## GdTiSi (space group P4/nmm)
DFT-PBE results
total spin moment: 7.09 μB per formula unit

## C1 Fe2 Sc2 Sn2 (space group C2/m)
r²SCAN+rVV10 results
remark: another spin order may be lower
total spin moment: 5.32 μB per formula unit

## ZrTaMn2 (space group Cmmm)
r²SCAN-L results
total spin moment: 0.47 μB per formula unit

## C1 F1 Ga1 O3 (space group I4/m)
r²SCAN+rVV10 results
total spin moment: 0.00 μB per formula unit

## Ga1 La1 Pb1 S4 (space group P2₁)
DFT-r2SCAN results
total spin moment: 0.00 μB per formula unit

## CdGa2GeAs4 (space group I-42m)
r²SCAN+rVV10 results
total spin moment: 0.00 μB per formula unit

## Au3 Mg1 Ni1 Pt5 (space group C2/m)
DFT-r2SCAN results
total spin moment: 0.00 μB per formula unit

## Cu1 F9 Mn2 (space group C2/m)
r²SCAN+U results
total spin moment: 6.0 μB per formula unit

## Al1 Li2 Pd1 (space group P4₂/mmc)
DFT-r2SCAN results
total spin moment: 0.00 μB per formula unit

## vanadium diselenide (VSe₂) (space group P4₂/mnm)
DFT (LDA) results
total spin moment: 0.00 μB per formula unit

## O6 Pb2 Ta1 Y1 (space group Fm3̄m)
DFT-r2SCAN results
total spin moment: 0.00 μB per formula unit

## Ga1 Te8 V4 (space group F4̄3m)
DFT-HSE06 results
total spin moment: 6.97 μB per formula unit

## Hf2 N3 Ti1 (space group P6₃mc)
DFT-r2SCAN results
total spin moment: 0.00 μB per formula unit

## As2 S6 Te1 (space group C2/m)
r²SCAN+D4 results
total spin moment: 0.00 μB per formula unit

## Cr5 K4 S3 Se7 (space group Cm)
DFT-r2SCAN results
remark: the magnetic order is undecided
total spin moment: 14.04 μB per formula unit

## Ba1 Li2 Te5 Y2 Zr1 (space group P3m1)
DFT-r2SCAN results
total spin moment: 0.00 μB per formula unit

## Al1 Fe6 Ge1 (space group P4/mmm)
DFT-PBEsol results
total spin moment: 13.25 μB per formula unit

## Au1 Ca1 Mg5 (space group Cmcm)
DFT-r2SCAN results
total spin moment: 0.00 μB per formula unit

## Fe1 Ni1 Pd1 Pt1 (space group P4/mmm)
DFT-PBEsol results
remark: another spin order may be lower
total spin moment: 4.51 μB per formula unit

## La1 O4 Sr1 V1 (space group Cmcm)
BLYP results
remark: another spin order may be lower
total spin moment: 1.96 μB per formula unit

## Fe7 Mn1 (space group Fm3̄m)
HSE03 results
total spin moment: 25.40 μB per formula unit

## KNa(IO3)2 (space group P21/c)
DFT-r2SCAN results
total spin moment: 0.00 μB per formula unit

## B1 Y3 (space group Pnma)
DFT-r2SCAN results
total spin moment: 1.97 μB per formula unit

## B3 Ir3 Ni1 (space group R3̄)
DFT-r2SCAN results
total spin moment: 0.00 μB per formula unit